Calculated properties

| formula | space group | functional | remark | B/G | longitudinal wave speed c<sub>L</sub> [km/s] | transverse sound velocity [km/s] | average sound speed v<sub>avg</sub> [km/s] | Debye characteristic temperature [K] | minimum phonon thermal conductivity [W/(m K)] |
|---|---|---|---|---|---|---|---|---|---|
| KNOF<sub>2</sub> | Pnma | DFT (r2SCAN) | - | 2.16 | 3.69 | 1.97 | 2.20 | 262 | 0.68 |
| La<sub>2</sub>MnNiSi<sub>4</sub> | Amm2 | DFT (r2SCAN) | metallic, and in good metals electrons carry most of the heat | 1.58 | 5.76 | 3.37 | 3.74 | 419 | 0.98 |